First-principles data

When Rb2LaScS4 in P2/m is calculated with r2SCAN+rVV10, the Rb 4p electron count per atom (filled states) is 6.0, the VBM-referenced center of mass of the occupied Rb 4p partial DOS is -10.27 eV, the La 5d electron count per atom (filled states) is 1.8, the La 4f electron count per atom (filled states) is 0.2, the VBM-referenced center of mass of the occupied La 4f partial DOS is -0.85 eV and the Sc 3d electron count per atom (filled states) is 1.5.
We ran DFT (r2SCAN) on NiInTiS3 in P2_1/m, No. 11 and found that its Ni 3d electron count per atom (filled states) is 8.7, its occupied Ni 3d band center relative to the Fermi level is -2.05 eV, its In 5s electron count per atom (filled states) is 1.7, its occupied In 5s band center relative to the Fermi level is -3.39 eV, its In 5p electron count per atom (filled states) is 1.0 and its Ti 3d electron count per atom (filled states) is 2.7.
When LaCoCu in P2_1/c, No. 14 is calculated with DFT (r2SCAN), the La 5d electron count per atom (filled states) is 2.5, the occupied La 5d band center relative to the Fermi level is -2.25 eV, the La 4f electron count per atom (filled states) is 0.2, the occupied La 4f band center relative to the Fermi level is -1.62 eV, the Co 3d electron count per atom (filled states) is 7.8 and the occupied Co 3d band center relative to the Fermi level is -1.95 eV.
We ran r2SCAN+rVV10 on KNa2AgCl4 in Cmcm, No. 63 and found that its K 3p electron count per atom (filled states) is 6.0, its VBM-referenced center of mass of the occupied K 3p partial DOS is -12.09 eV, its Ag 4d electron count per atom (filled states) is 9.9, its VBM-referenced center of mass of the occupied Ag 4d partial DOS is -1.81 eV, its Cl 3p electron count per atom (filled states) is 5.7 and its VBM-referenced center of mass of the occupied Cl 3p partial DOS is -1.91 eV.
We ran r2SCAN+rVV10 on InGaCl4 in Pnma and found that its Cl 3p electron count per atom (filled states) is 5.4 and its VBM-referenced center of mass of the occupied Cl 3p partial DOS is -2.40 eV.
We ran DFT (r2SCAN) on TiBiSb in Fmmm, No. 69 and found that its Sb 5s electron count per atom (filled states) is 1.7, its occupied Sb 5s band center relative to the Fermi level is -9.55 eV, its Sb 5p electron count per atom (filled states) is 3.5 and its occupied Sb 5p band center relative to the Fermi level is -3.23 eV.
We ran DFT (r2SCAN) on SrIn2 in P6_3/mmc, No. 194 and found that its In 5s electron count per atom (filled states) is 1.2, its occupied In 5s band center relative to the Fermi level is -6.03 eV, its In 5p electron count per atom (filled states) is 2.5 and its occupied In 5p band center relative to the Fermi level is -2.45 eV.
We ran DFT (r2SCAN) on Y3ZrIr8 in R3m, No. 160 and found that its Y 4d electron count per atom (filled states) is 2.2, its occupied Y 4d band center relative to the Fermi level is -3.09 eV, its Zr 4d electron count per atom (filled states) is 2.9, its occupied Zr 4d band center relative to the Fermi level is -2.80 eV, its Ir 5d electron count per atom (filled states) is 7.9 and its occupied Ir 5d band center relative to the Fermi level is -3.25 eV.
We ran DFT (r2SCAN) on Ba2B6O9(OH)4 in P2_1, No. 4 and found that its Ba 5p electron count per atom (filled states) is 5.9, its VBM-referenced center of mass of the occupied Ba 5p partial DOS is -10.35 eV, its H 1s electron count per atom (filled states) is 0.4, its VBM-referenced center of mass of the occupied H 1s partial DOS is -6.19 eV, its B 2p electron count per atom (filled states) is 1.1 and its VBM-referenced center of mass of the occupied B 2p partial DOS is -5.38 eV.
When Na2(UO2)3(P2O7)2 in P-1, No. 2 is calculated with DFT (r2SCAN), the U 6d electron count per atom (filled states) is 1.7, the VBM-referenced center of mass of the occupied U 6d partial DOS is -3.32 eV, the U 5f electron count per atom (filled states) is 2.6, the VBM-referenced center of mass of the occupied U 5f partial DOS is -1.62 eV, the P 3p electron count per atom (filled states) is 1.1 and the VBM-referenced center of mass of the occupied P 3p partial DOS is -5.26 eV.
We ran DFT (r2SCAN) on Sc5ZrGa6 in Cmmm, No. 65 and found that its Ga 4p electron count per atom (filled states) is 2.3 and its occupied Ga 4p band center relative to the Fermi level is -2.93 eV.
We ran DFT (r2SCAN) on Ba6IrIn2 in P21/c and found that its In 5p electron count per atom (filled states) is 3.2 and its occupied In 5p band center relative to the Fermi level is -0.72 eV.
When CaPd6In6 in Immm is calculated with DFT (r2SCAN), the Pd 4d electron count per atom (filled states) is 9.3, the occupied Pd 4d band center relative to the Fermi level is -3.09 eV, the In 5s electron count per atom (filled states) is 1.2, the occupied In 5s band center relative to the Fermi level is -5.62 eV, the In 5p electron count per atom (filled states) is 2.1 and the occupied In 5p band center relative to the Fermi level is -3.22 eV.
When La3Ga2CrO9 in P-3m1 is calculated with r2SCAN+U, the Ga 4p electron count per atom (filled states) is 0.7, the VBM-referenced center of mass of the occupied Ga 4p partial DOS is -5.01 eV, the Cr 3d electron count per atom (filled states) is 4.1, the VBM-referenced center of mass of the occupied Cr 3d partial DOS is -2.29 eV, the O 2p electron count per atom (filled states) is 4.9 and the VBM-referenced center of mass of the occupied O 2p partial DOS is -3.22 eV.
We ran DFT (r2SCAN) on GdIrBN in P4/nmm, No. 129 and found that its B 2p electron count per atom (filled states) is 2.2, its occupied B 2p band center relative to the Fermi level is -5.12 eV, its N 2p electron count per atom (filled states) is 4.1 and its occupied N 2p band center relative to the Fermi level is -4.17 eV.
We ran r2SCAN+rVV10 on Rb2TeSe2 in Imm2, No. 44 and found that its Rb 4p electron count per atom (filled states) is 6.0, its VBM-referenced center of mass of the occupied Rb 4p partial DOS is -11.27 eV, its Te 5s electron count per atom (filled states) is 1.9, its VBM-referenced center of mass of the occupied Te 5s partial DOS is -11.05 eV, its Te 5p electron count per atom (filled states) is 3.9 and its VBM-referenced center of mass of the occupied Te 5p partial DOS is -3.13 eV.
We ran DFT (r2SCAN) on Ir2In2Ga in Immm, No. 71 and found that its Ga 4s electron count per atom (filled states) is 1.1, its occupied Ga 4s band center relative to the Fermi level is -7.15 eV, its Ga 4p electron count per atom (filled states) is 2.0 and its occupied Ga 4p band center relative to the Fermi level is -4.72 eV.
When Sc2Mn4Ni3C3 in C2/c, No. 15 is calculated with DFT (r2SCAN), the C 2p electron count per atom (filled states) is 3.4 and the occupied C 2p band center relative to the Fermi level is -4.40 eV.
When Sr3Au4In7 in C2/m, No. 12 is calculated with DFT (r2SCAN), the Au 5d electron count per atom (filled states) is 9.7, the occupied Au 5d band center relative to the Fermi level is -4.91 eV, the In 5s electron count per atom (filled states) is 1.3, the occupied In 5s band center relative to the Fermi level is -5.50 eV, the In 5p electron count per atom (filled states) is 2.4 and the occupied In 5p band center relative to the Fermi level is -2.89 eV.
When Mg2NiO3 in P-3m1 is calculated with r2SCAN+U, the Ni 3d electron count per atom (filled states) is 8.2, the VBM-referenced center of mass of the occupied Ni 3d partial DOS is -2.61 eV, the O 2p electron count per atom (filled states) is 5.4 and the VBM-referenced center of mass of the occupied O 2p partial DOS is -2.72 eV.
We ran DFT (r2SCAN) on PdPt2Cu in Imma and found that its Pd 4d electron count per atom (filled states) is 9.3, its occupied Pd 4d band center relative to the Fermi level is -2.97 eV, its Pt 5d electron count per atom (filled states) is 9.0, its occupied Pt 5d band center relative to the Fermi level is -3.30 eV, its Cu 3d electron count per atom (filled states) is 9.8 and its occupied Cu 3d band center relative to the Fermi level is -1.99 eV.
We ran DFT (r2SCAN) on BaPt2Cd4 in P4_2/mnm, No. 136 and found that its Ba 5p electron count per atom (filled states) is 6.0, its occupied Ba 5p band center relative to the Fermi level is -13.62 eV, its Pt 5d electron count per atom (filled states) is 9.5, its occupied Pt 5d band center relative to the Fermi level is -2.75 eV, its Cd 4d electron count per atom (filled states) is 10 and its occupied Cd 4d band center relative to the Fermi level is -9.11 eV.
When Cr2TaS6 in C2/m is calculated with r2SCAN+rVV10, the Cr 3d electron count per atom (filled states) is 4.8, the occupied Cr 3d band center relative to the Fermi level is -2.15 eV, the Ta 5d electron count per atom (filled states) is 3.6, the S 3p electron count per atom (filled states) is 4.5 and the occupied S 3p band center relative to the Fermi level is -2.92 eV.
We ran r2SCAN+rVV10 on Rb3Tl2I5 in C2/m, No. 12 and found that its Rb 4p electron count per atom (filled states) is 6.0, its VBM-referenced center of mass of the occupied Rb 4p partial DOS is -9.96 eV, its Tl 6s electron count per atom (filled states) is 2.0, its VBM-referenced center of mass of the occupied Tl 6s partial DOS is -3.74 eV, its Tl 6p electron count per atom (filled states) is 0.9 and its I 5p electron count per atom (filled states) is 5.5.
When Rb2MoAs2O9 in P-1, No. 2 is calculated with DFT (r2SCAN), the As 4p electron count per atom (filled states) is 1.2, the VBM-referenced center of mass of the occupied As 4p partial DOS is -4.27 eV, the O 2p electron count per atom (filled states) is 4.9 and the VBM-referenced center of mass of the occupied O 2p partial DOS is -2.00 eV.
We ran r2SCAN+rVV10 on ZrInBi in P4/nmm and found that its Zr 4d electron count per atom (filled states) is 3.1, its occupied Zr 4d band center relative to the Fermi level is -1.65 eV, its In 5s electron count per atom (filled states) is 1.4, its occupied In 5s band center relative to the Fermi level is -4.57 eV, its In 5p electron count per atom (filled states) is 1.7 and its Bi 6s electron count per atom (filled states) is 1.7.
We ran DFT (r2SCAN) on AgMg2NpO6 in R3, No. 146 and found that its Ag 4d electron count per atom (filled states) is 9.8, its VBM-referenced center of mass of the occupied Ag 4d partial DOS is -1.69 eV, its Np 6d electron count per atom (filled states) is 1.7, its VBM-referenced center of mass of the occupied Np 6d partial DOS is -4.43 eV, its Np 5f electron count per atom (filled states) is 3.5 and its VBM-referenced center of mass of the occupied Np 5f partial DOS is -2.50 eV.
When AuInS2 in P2_1, No. 4 is calculated with r2SCAN+rVV10, the Au 5d electron count per atom (filled states) is 9.6, the VBM-referenced center of mass of the occupied Au 5d partial DOS is -3.12 eV, the In 5s electron count per atom (filled states) is 0.9, the VBM-referenced center of mass of the occupied In 5s partial DOS is -6.59 eV, the In 5p electron count per atom (filled states) is 1.5 and the S 3p electron count per atom (filled states) is 4.6.
We ran r2SCAN+rVV10 on YSbAs2 in Pm, No. 6 and found that its As 4p electron count per atom (filled states) is 3.8 and its occupied As 4p band center relative to the Fermi level is -2.88 eV.
We ran DFT (r2SCAN) on CaMg2Al9 in R-3m, No. 166 and found that its Al 3p electron count per atom (filled states) is 2.4 and its occupied Al 3p band center relative to the Fermi level is -3.78 eV.
We ran DFT (r2SCAN) on Ca2TaPt4Ge3 in P-4m2, No. 115 and found that its Ge 4p electron count per atom (filled states) is 3.2 and its occupied Ge 4p band center relative to the Fermi level is -3.88 eV.
When La2Rh4Sb3 in Cmce is calculated with DFT (r2SCAN), the Sb 5s electron count per atom (filled states) is 1.5, the occupied Sb 5s band center relative to the Fermi level is -10.22 eV, the Sb 5p electron count per atom (filled states) is 3.2 and the occupied Sb 5p band center relative to the Fermi level is -3.98 eV.